Simulation summary

MACE-MPA-0 (machine-learned potential) predicts that monoclinic KO3Cl has a unit cell volume of 191.4 Å³, a number of formula units Z of 2 and a volume per atom of 19.14 Å³. r²SCAN+rVV10 predicts that TaSeS (space group No. 160) has a unit cell volume (hexagonal axes, Z = 3) of 189.3 Å³ and a volume per atom of 21.03 Å³. r2SCAN meta-GGA predicts that Ba2PdO3 (space group No. 71) has a cell volume of 210.1 Å³ and a number of atoms in the cell of 12. r2SCAN meta-GGA gives Sn4Si (space group P41) a volume of the unit cell of 633.0 Å³, a number of formula units Z of 4 and a volume per atom of 31.65 Å³. r2SCAN meta-GGA predicts that Cu16Hg8Si7PoTe32 (space group No. 111) has a unit-cell volume of 1824 Å³, a number of formula units Z of 1 and a volume per atom of 28.50 Å³. PET-OMat-S (machine-learned potential) gives NpAsTe (space group No. 129) a volume of the conventional unit cell (6 atoms) of 152.0 Å³. r2SCAN meta-GGA gives Be2Cd2HgTe5 (space group No. 160) a unit cell volume (hexagonal axes) of 903.8 Å³ and a number of formula units Z of 3. DFT (PBE) predicts that WGeSi2O8 (space group No. 6) has a unit cell volume of 111.2 Å³, a number of atoms in the cell of 12 and a volume per atom of 9.269 Å³. r2SCAN meta-GGA gives YIn3N4 (space group No. 166) a cell volume (hexagonal axes) of 315.8 Å³ and a number of formula units Z of 3. r2SCAN meta-GGA gives Ni3Cu2Al (space group No. 164) a unit cell volume (Z = 2) of 133.7 Å³. r²SCAN+rVV10 predicts that Tl3Cd2Cl7 (space group No. 139) has a unit-cell volume (24 atoms) of 680.8 Å³. r2SCAN meta-GGA gives PbZn3S2Se2 (space group No. 35) a volume of the conventional unit cell (Z = 2) of 380.7 Å³. HSEsol predicts that Ca2Mg5Si8O22(OH)2 (space group C2/m) has a unit cell volume (82 atoms) of 893.0 Å³. DFT (PBE) predicts that WTeO6 (space group No. 123) has a unit-cell volume of 112.1 Å³, a number of formula units Z of 1 and a volume per atom of 14.01 Å³. PET-OMat-S (machine-learned potential) predicts that Ba2IrO4 (space group No. 139) has a conventional cell volume (14 atoms) of 222.8 Å³. DFT (PBEsol) predicts that Ba2VO3 (space group No. 12) has a cell volume of 186.2 Å³, a number of atoms in the cell of 12 and a volume per atom of 15.52 Å³. HISS predicts that K2MgGeTe4 (space group No. 121) has a unit cell volume (16 atoms) of 537.2 Å³. optB88-vdW predicts that Ta3NbTi2C6 (space group C2) has a conventional cell volume of 261.8 Å³ and a number of formula units Z of 2. optB86b-vdW gives strontium monoxide (space group No. 194) a unit-cell volume of 68.52 Å³ and a number of atoms in the cell of 4. DFT (PBE) gives Ti2Ni5Pt (space group No. 63) a volume of the conventional unit cell (32 atoms) of 398.7 Å³. PET-MAD-S 1.6 (machine-learned potential) gives Ga2AlBAs4 (space group Pm) a unit cell volume (8 atoms) of 162.2 Å³. PET-OMAD-S (machine-learned potential) predicts that ordered CdTe0.75Se0.25 (space group No. 215) has a cell volume (8 atoms) of 261.4 Å³. HISS predicts that TaVPt2 (space group No. 123) has a unit cell volume of 59.44 Å³, a number of atoms in the cell of 4 and a volume per atom of 14.86 Å³. PET-OMAD-S (machine-learned potential) predicts that Sn2Cd2Se3Te (space group No. 47) has a unit cell volume of 202.9 Å³, a number of formula units Z of 1 and a volume per atom of 25.37 Å³.